DFT results

Within WC, monoclinic Cu2CdSiSe3Te (space group Cm) is found to have a unit-cell volume of 380.9 Å³ and a number of formula units Z of 2.
C14 LaOs2 was studied in LDA, where its unit-cell volume (12 atoms) equals 220.1 Å³.
trigonal SnO2 (tin(IV) oxide) (space group P3121) was studied in PBE, where its unit-cell volume equals 161.7 Å³, its number of atoms in the cell equals 9 and its volume per atom equals 17.97 Å³.
Ag2AlInSeS3 (space group P1) was studied in r2SCAN, where its unit-cell volume equals 189.3 Å³ and its number of formula units Z equals 1.
Within SOGGA11, cubic antiperovskite Ca3GeO (space group Pm-3m) is found to have a unit-cell volume of 112.4 Å³, a number of formula units Z of 1 and a volume per atom of 22.48 Å³.
monoclinic KPb4S5 (space group C2/m) was studied in r2SCAN+rVV10, where its unit-cell volume equals 522.4 Å³ and its number of atoms in the cell equals 20.
Within MACE-MPA-0 (machine-learned potential), rhombohedral InAl3N3As (space group R3m) is found to have a unit-cell volume (hexagonal axes, 24 atoms) of 345.5 Å³.
Within BLYP, tetragonal Co2B (dicobalt boride) (space group I4/mcm) is found to have a unit-cell volume of 109.1 Å³ and a number of atoms in the cell of 12.
Within PBE, LuY2P3 (space group P-3m1) is found to have a unit-cell volume (6 atoms) of 133.3 Å³.
Within r2SCAN, orthorhombic LiV3O4 (space group Cmmm) is found to have a unit-cell volume (16 atoms) of 146.9 Å³.
tetragonal HfFeGe (space group P4/nmm) was studied in SevenNet-l3i5 (machine-learned potential) (remark: doubtful: it relaxed to a cell whose proportions differ from the given one's by over 8%), where its unit-cell volume equals 96.01 Å³, its number of formula units Z equals 2 and its volume per atom equals 16.00 Å³.
Within r2SCAN, orthorhombic Pb2CdSe2Te (space group Immm) is found to have a unit-cell volume (Z = 2) of 346.8 Å³.